In2Ga2AlP5 (space group No. 8)
functional: PET-OMat-S (machine-learned potential)
unit cell volume: 458.6 Å³
number of formula units Z: 2
volume per atom: 22.93 Å³

CuAl3 (space group No. 12)
functional: DFT-PBEsol
volume of the conventional unit cell (8 atoms): 117.4 Å³
volume per atom: 14.67 Å³

CaScAu2Ga2 (space group No. 164)
functional: DFT-r2SCAN
unit cell volume (Z = 1): 121.1 Å³

TaV2MoCN3 (space group P3m1)
functional: DFT-r2SCAN
conventional cell volume: 77.03 Å³
number of atoms in the cell: 8
volume per atom: 9.628 Å³

Ba2CuCd4Al3 (space group No. 115)
functional: optPBE-vdW
cell volume V: 261.5 Å³
number of atoms in the cell: 10

Ca3B2S6 (space group No. 15)
functional: DFT-r2SCAN
volume of the conventional unit cell: 910.4 Å³
number of atoms in the cell: 44

KBiTi2O6 (space group C2/m)
functional: DFT-PBE
unit-cell volume: 334.1 Å³
number of atoms in the cell: 20
volume per atom: 16.71 Å³

Mn2BiS (space group C2/m)
functional: HSEsol
unit cell volume (Z = 2): 166.1 Å³

LaPdP (space group No. 194)
functional: DFT-r2SCAN
cell volume V: 126.7 Å³
number of formula units Z: 2

Tl2In3Cl2Br3 (space group Cm)
functional: DFT-PBEsol
cell volume: 663.3 Å³
number of atoms in the cell: 20

YMn2Ge2 (space group No. 139)
functional: DFT-r2SCAN
unit cell volume: 181.0 Å³
number of atoms in the cell: 10
volume per atom: 18.10 Å³

Ag3O (space group No. 162)
functional: MACE-MPA-0 (machine-learned potential)
cell volume V: 126.1 Å³
number of atoms in the cell: 8

K4CuCl5 (space group R3m)
functional: DFT-PBEsol
unit cell volume (hexagonal axes, Z = 3): 1047 Å³

Y3ScO6 (space group No. 36)
functional: DFT-PBE
unit cell volume (40 atoms): 550.5 Å³

Cu(ClO4)2·8H2O (space group No. 14)
functional: r2SCAN+rVV10
volume of the conventional unit cell: 658.0 Å³
number of atoms in the cell: 70

Ba2PtAu6Bi (space group C2/m)
functional: DFT-r2SCAN
volume of the conventional unit cell (Z = 2): 526.8 Å³
volume per atom: 26.34 Å³

TiZrS4 (space group P3m1)
functional: PET-MAD-S 1.6+D3(BJ) (machine-learned potential)
conventional cell volume (6 atoms): 127.1 Å³

Zn2In3 (space group No. 164)
functional: DFT-r2SCAN
unit cell volume: 114.6 Å³
number of atoms in the cell: 5

ordered Hf0.5Ti0.5Si (space group No. 123)
functional: DFT-r2SCAN
volume of the conventional unit cell (4 atoms): 71.64 Å³

Ta2CrTe6 (space group C2/m)
functional: rVV10
unit cell volume: 505.9 Å³
number of atoms in the cell: 18
volume per atom: 28.11 Å³

TlPb2F5 (space group No. 139)
functional: r2SCAN+rVV10
cell volume (Z = 2): 281.1 Å³

IrP3O9 (space group No. 2)
functional: DFT-HSE06
cell volume V: 373.9 Å³
number of atoms in the cell: 26

InS (space group P-6m2)
functional: PBE+D3(BJ)
volume of the conventional unit cell: 209.4 Å³
number of formula units Z: 4
volume per atom: 26.18 Å³

L10 NiPd
functional: revTPSS
unit cell volume: 25.28 Å³
number of formula units Z: 1
volume per atom: 12.64 Å³

ScPtGe (space group No. 62)
functional: r2SCAN+rVV10
conventional cell volume (Z = 4): 206.2 Å³

ScPt2Hg (space group No. 123)
functional: PET-MAD-S 1.6 (machine-learned potential)
volume of the conventional unit cell (4 atoms): 69.43 Å³

L12 Pd3Au
functional: DFT-PBE
unit cell volume: 63.68 Å³
number of atoms in the cell: 4

ScZr4N5 (space group No. 87)
functional: DFT-r2SCAN
unit cell volume (20 atoms): 238.2 Å³

W7Mo (space group R-3m)
functional: DFT-r2SCAN
conventional cell volume (hexagonal axes): 762.2 Å³
number of formula units Z: 6
volume per atom: 15.88 Å³

Li2AgSn (space group No. 216)
functional: DFT (LDA)
volume of the unit cell (16 atoms): 258.9 Å³
volume per atom: 16.18 Å³

SrMg11Au (space group No. 12)
functional: DFT-r2SCAN
unit cell volume: 612.3 Å³
number of formula units Z: 2
volume per atom: 23.55 Å³

Nb2Hf2C3 (space group R3m)
functional: SG4
unit cell volume (hexagonal axes, Z = 3): 272.6 Å³